DFT results

1. BiBa3N (R3m, No. 160), element: Ba: PBEsol, harmonic, at constant volume constant-volume heat capacity at 298 K (PBEsol, harmonic approximation) 120.0 J/(mol K)
2. RuWTa2 (Fm-3m, No. 225): PBEsol, harmonic, at constant volume constant-volume heat capacity at 298 K (PBEsol, harmonic approximation) 94.4 J/(mol K)
3. Li3ScSb2 (P-3m1), element: Sb: PBEsol, harmonic, at constant volume constant-volume heat capacity at 298 K (PBEsol, harmonic approximation) 133.2 J/(mol K)
4. AlRh4LiGe2 (R-3m, No. 166): PBEsol, harmonic, at constant volume constant-volume heat capacity at 298 K (PBEsol, harmonic approximation) 180.0 J/(mol K)